Simulation summary

Calculations on Li7Ca2CuN4 (space group Imm2) with r²SCAN yield a ΔE_f of -0.56 eV per atom.
Calculations on HgIn2Se2 (space group R-3m, rhombohedral) with mBEEF yield a ΔE_f of -0.46 eV per atom.
With r²SCAN, we obtain for La3RuAl3Ge2 (space group P-62m) a ΔE_f of -0.77 eV per atom.
With r²SCAN+rVV10, we obtain for AuPd4In (space group Cmmm, orthorhombic) a ΔE_f of -0.34 eV per atom.
With r²SCAN+rVV10, we obtain for RbGdHgTe3 (space group Cmcm) a ΔE_f of -1.15 eV per atom.
With r²SCAN+U, we obtain for Ra3CoO5 (space group I4/mcm, tetragonal) a ΔE_f of -2.27 eV per atom.
Calculations on ZrMo2S8 (space group P-3m1, trigonal) with LDA yield a ΔE_f of -0.55 eV per atom.
Calculations on HfPdNiAl (space group F-43m, cubic) with MACE-MPA-0 (machine-learned potential) yield a ΔE_f of -0.69 eV per atom.
Calculations on Cs4Pt3S5 (space group R-3, rhombohedral) with r²SCAN yield a ΔE_f of -0.99 eV per atom.
Calculations on Pd5AgHg2 (space group I4/mmm, tetragonal) with r²SCAN yield a ΔE_f of -0.16 eV per atom.
Calculations on BeNb2O4 (space group P63/mmc, hexagonal) with r²SCAN yield a ΔE_f of -2.58 eV per atom.
With r²SCAN+rVV10, we obtain for C26H38Ge2N4 (space group P-1, triclinic) a ΔE_f of -0.09 eV per atom.